Calculated properties

* SbNS$_2$Cl$_8$ [P2$_1$/c, #14]: r2SCAN+rVV10 energy above the ground-state hull 39 meV per atom, cohesive energy E$_c$ 2.58 eV atom⁻¹, density 2.57 g/cm³, formation energy with SOC -0.554 eV atom⁻¹
* Li$_3$Sm$_2$DySe$_6$ [C2/m, #12]: r2SCAN (remark: 4f levels left out) energy above the ground-state hull 1 meV per atom, density 5.56 g/cm³
* Sr$_2$PdZn [R3m, #160]: r2SCAN+rVV10 energy above the ground-state hull 0.0 meV per atom, cohesive energy E$_c$ 2.95 eV atom⁻¹, density 4.40 g/cm³
* Y$_3$Ga$_5$O$_{12}$ [Ia$\bar{3}$d, #230]: r2SCAN energy above the ground-state hull 0.0 meV per atom, cohesive energy E$_c$ 5.85 eV atom⁻¹, density 5.79 g/cm³; vs observed: density 5.799 g/cm³ (garnet)
* CaSn$_5$Br$_{12}$ [C2/m, #12]: r2SCAN+rVV10 energy above the ground-state hull 42 meV per atom, cohesive energy E$_c$ 3.11 eV atom⁻¹, density 4.38 g/cm³, formation energy with SOC -1.024 eV atom⁻¹
* RbKAsH [Cm]: r2SCAN+rVV10 energy above the ground-state hull 27 meV per atom, cohesive energy E$_c$ 2.23 eV atom⁻¹, density 2.48 g/cm³
* NiU$_3$O$_{10}$ [P$\bar{1}$, #2]: r2SCAN+U energy above the ground-state hull 0.0 meV per atom, density 7.69 g/cm³
* KAgMgBr$_4$ [P2$_1$/m, #11]: r2SCAN+rVV10 energy above the ground-state hull 77 meV per atom, cohesive energy E$_c$ 3.05 eV atom⁻¹, density 3.92 g/cm³
* SrYCuS$_3$ [Pnma, #62]: r2SCAN energy above the ground-state hull 0.0 meV per atom, cohesive energy E$_c$ 5.07 eV atom⁻¹, density 4.26 g/cm³
* Na2AgCrCl6 [P21/c]: r2SCAN+U energy above the ground-state hull 9 meV per atom, density 3.17 g/cm³
* Ba2P6O17 [P21]: r2SCAN energy above the ground-state hull 0.0 meV per atom, cohesive energy E$_c$ 5.48 eV atom⁻¹, density 3.41 g/cm³
* Sr4CoO6 [R-3c]: r2SCAN+U energy above the ground-state hull 20 meV per atom, density 5.35 g/cm³
* ordered Mg$_{0.5}$Cd$_{0.5}$Te [Pmn2$_1$, #31]: r2SCAN+rVV10 energy above the ground-state hull 3 meV per atom, cohesive energy E$_c$ 2.81 eV atom⁻¹, density 4.79 g/cm³, formation energy with SOC -0.761 eV atom⁻¹
* Rb3Ca2H7 [I4/mmm]: r2SCAN energy above the ground-state hull 6 meV per atom, cohesive energy E$_c$ 2.36 eV atom⁻¹, density 2.37 g/cm³
* KTlAgI$_3$ [P2$_1$/m, #11]: r2SCAN+rVV10 energy above the ground-state hull 33 meV per atom, cohesive energy E$_c$ 2.67 eV atom⁻¹, density 5.13 g/cm³, formation energy with SOC -0.834 eV atom⁻¹
* AcGa$_2$BO$_6$ [C2/c, #15]: r2SCAN energy above the ground-state hull 76 meV per atom, cohesive energy E$_c$ 5.89 eV atom⁻¹, density 6.05 g/cm³, formation energy with SOC -2.648 eV atom⁻¹
* Cs$_2$KLuAs$_2$ [Ibam, #72]: r2SCAN+rVV10 energy above the ground-state hull 0.0 meV per atom, cohesive energy E$_c$ 3.12 eV atom⁻¹, density 4.70 g/cm³
* Cu6Hg3As4S12 [R3]: r2SCAN energy above the ground-state hull 29 meV per atom, cohesive energy E$_c$ 3.12 eV atom⁻¹, density 5.41 g/cm³, formation energy with SOC -0.261 eV atom⁻¹; vs observed: density 5.5 g/cm³ (aktashite)
* CsReH$_2$Cl$_8$ [P$\bar{1}$, #2]: r2SCAN+rVV10 energy above the ground-state hull 7 meV per atom, cohesive energy E$_c$ 3.08 eV atom⁻¹, density 3.45 g/cm³, formation energy with SOC -1.082 eV atom⁻¹
* InAlVCl$_6$ [P$\bar{3}$1c, #163]: r2SCAN+U+rVV10 energy above the ground-state hull 52 meV per atom, density 2.85 g/cm³
* VO$_2$F [P2$_1$2$_1$2$_1$, #19]: r2SCAN energy above the ground-state hull 48 meV per atom, cohesive energy E$_c$ 5.40 eV atom⁻¹, density 3.15 g/cm³
* MnCN$_2$ [R$\bar{3}$m, #166]: r2SCAN energy above the ground-state hull 6 meV per atom, cohesive energy E$_c$ 5.41 eV atom⁻¹, density 3.46 g/cm³
* FrNpF$_6$ [P$\bar{1}$, #2]: r2SCAN+U energy above the ground-state hull 0.0 meV per atom, density 5.92 g/cm³
* Cs$_3$Ca$_2$Br$_7$ [I4/mmm, #139]: r2SCAN+rVV10 energy above the ground-state hull 3 meV per atom, cohesive energy E$_c$ 3.65 eV atom⁻¹, density 3.74 g/cm³
* Cs$_4$Li$_2$BiSb [P$\bar{6}$m2, #187]: r2SCAN+rVV10 energy above the ground-state hull 85 meV per atom, cohesive energy E$_c$ 2.00 eV atom⁻¹, density 4.29 g/cm³, formation energy with SOC -0.533 eV atom⁻¹
* Cs3La2US6 [C2/m, No. 12]: r2SCAN+rVV10 energy above the ground-state hull 4 meV per atom, cohesive energy E$_c$ 4.98 eV atom⁻¹, density 4.83 g/cm³, formation energy with SOC -2.037 eV atom⁻¹
* TlIn$_5$Br$_6$ [C2/m, #12]: r2SCAN+rVV10 energy above the ground-state hull 69 meV per atom, cohesive energy E$_c$ 2.75 eV atom⁻¹, density 4.93 g/cm³, formation energy with SOC -0.686 eV atom⁻¹
* K$_2$TlI$_3$ [Immm, #71]: r2SCAN+rVV10 energy above the ground-state hull 8 meV per atom, cohesive energy E$_c$ 2.79 eV atom⁻¹, density 4.30 g/cm³, formation energy with SOC -1.324 eV atom⁻¹
* C$_2$H$_9$N$_4$O$_5$P [P$\bar{1}$, #2]: r2SCAN+rVV10 energy above the ground-state hull 25 meV per atom, cohesive energy E$_c$ 4.41 eV atom⁻¹, density 1.72 g/cm³
* BaLaAuS$_3$ [Pnma, #62]: r2SCAN+rVV10 energy above the ground-state hull 27 meV per atom, cohesive energy E$_c$ 5.14 eV atom⁻¹, density 6.16 g/cm³, formation energy with SOC -1.890 eV atom⁻¹
* PmTb$_3$N$_4$ [P2/c, #13]: r2SCAN (remark: 4f levels left out) energy above the ground-state hull 10 meV per atom, density 9.16 g/cm³
* TlHS$_4$ [P$\bar{1}$, #2]: r2SCAN+rVV10 energy above the ground-state hull 49 meV per atom, cohesive energy E$_c$ 2.94 eV atom⁻¹, density 3.84 g/cm³, formation energy with SOC -0.085 eV atom⁻¹